[HSE06] Ga3NiAc4O12 (I4/mmm, tetragonal): computed band gap with spin-orbit coupling = 1.69 eV
[r²SCAN+rVV10] C12H19NO2 (Cc): nearest neighbours (H–O) = 0.98 Å, nearest neighbours (C–H) = 1.09 Å, nearest neighbours (C–O) = 1.24 Å, nearest neighbours (C–N) = 1.34 Å
[r²SCAN+U] ScNiAg2F7 (Imm2, orthorhombic): distance to the next valence band of its spin = 0.00 eV
[r²SCAN+rVV10] ScTaS4 (P2/m): energy above hull = 18 meV/atom, cohesive energy = 5.67 eV/atom, density = 4.63 g/cm³, formation energy with spin-orbit coupling = -1.526 eV/atom
[r²SCAN] RhZr2Hf (P4/mmm, tetragonal): computed band gap with spin-orbit coupling = 0.00 eV
[r²SCAN] Pt7Ag3 (Amm2): energy of formation = 0.02 eV/atom
[r²SCAN] RhZr4 (Cc, monoclinic): field gradient Vzz (Rh) = 2.84 ×10²¹ V/m², field gradient's asymmetry (Rh) = 0.20
[r²SCAN+rVV10 with HSE06 band edges] HfTl2Se3 (P21/m, monoclinic), interstitial Hf, under the most favorable growth conditions for the defect (remark: further charges may be stable): formation energy with Fermi level at valence band top (charge +4) = 1.56 eV, formation energy with Fermi level at valence band top (charge +3) = 1.67 eV, formation energy with Fermi level at valence band top (charge +2) = 2.04 eV, formation energy with Fermi level at valence band top (charge +1) = 2.94 eV
[r²SCAN] V2MoMn (Fm-3m): unscreened plasma energy of free electrons = 5.44 eV, lowest plasmon = 10.52 eV, sunlight absorbed by an opaque piece = 40 %, daylight through a 10 nm film = 17 %, mean interband ε2 from 800 to 2500 nm = 40
[HSE06] Ni3CuO6 (Cmmm, orthorhombic): computed band gap = 0.00 eV
[r²SCAN] Cu3NbTe2S2 (Cmm2), at 300 K: cubic forces at classical thermal displacements percent of harmonic = 19, four phonon percent of heat carrying phonons scattering = 11, tunnelling percent of conductivity = 1
[r²SCAN] GaInO2 (R-3m, rhombohedral), 600 K: frequency below which heat is carried (50%) = 90 cm-1, frequency below which heat is carried (90%) = 252 cm-1
[HSE06 + spin-orbit coupling] Ba5TeS4 (C2/m, monoclinic), mobile holes (h⁺): highest power factor over relaxation time (300 K) = 6.4 ×10¹⁰ W/(m K² s), highest power factor over relaxation time (600 K) = 12 ×10¹⁰ W/(m K² s), highest power factor over relaxation time (900 K) = 16 ×10¹⁰ W/(m K² s)
[r²SCAN] Ca3Ni2Al7 (R-3m): permittivity at 633 nm (ε1) = -2.2, permittivity at 633 nm (ε2) = 14
[GGA-PBEsol] Al3NiRu (P3m1): density of states within about 0.2 eV of the Fermi level = 0.622 states/eV per atom, shear modulus (Hill average) = 67.20 GPa, Young's modulus (Hill average) = 174.9 GPa, elastic constant C11 = 223.0 GPa, elastic constant C12 = 102.9 GPa, elastic constant C13 = 96.07 GPa
[r²SCAN] Be2MgS3 (Cc, monoclinic), excess electron self-trapped as a small polaron (remark: no self-trapped carrier was found): trapping energy = 0.00 eV
[HSE06] SnZn2GeN4 (Pmn21, orthorhombic): computed band gap = 1.94 eV
[MS0] Ta3Cr (P4/mmm), (110) surface, 6.7 Å film: work function = 4.72 eV
[r²SCAN] tetragonal FeMnAs, neutral As monovacancy, As-rich limit: unrelaxed formation energy = 2.83 eV, change of net moment = -1.1 μB
[r²SCAN+rVV10] Rb4OCl (C2/c, monoclinic): resistivity times mean free path along worst axis = 228 ×10⁻¹⁶ Ω m²
[r²SCAN] AgIrMg2 (P4/mmm, tetragonal): absorption of a small sphere in water (400 to 700 nm) = 21 μm²/μm³, absorption of a small sphere in water (700 to 1350 nm) = 4.8 μm²/μm³
[r²SCAN] BaBiO3 (C2/m): bulk modulus = 67 GPa
[r²SCAN] AgCuHgSnTe4 (I-4), (312) surface: surface energy = 0.34 J/m2
[r²SCAN] ZnLi6O4 (P42/nmc, tetragonal): volume = 8.8 Å³/atom